Calculated properties

r2SCAN+rVV10 gives Ga2TeSeS in #9 a field gradient Vzz (Te) of -25.6 ×10²¹ V/m², a field gradient's asymmetry (Te) of 0.31, a field gradient Vzz (Se) of -33.5 ×10²¹ V/m², a field gradient's asymmetry (Se) of 0.43, a field gradient Vzz (S) of -10.7 ×10²¹ V/m² and a field gradient's asymmetry (S) of 0.17.
r2SCAN meta-GGA predicts that CaYCuSi3 in #69 has a field gradient Vzz (Ca) of -0.68 ×10²¹ V/m², a field gradient's asymmetry (Ca) of 0.02, a quadrupole coupling size (Ca) of 0.670 MHz, a highest NQR line (Ca) of 0.144 MHz, a field gradient Vzz (Y) of -1.23 ×10²¹ V/m² and a field gradient's asymmetry (Y) of 0.36.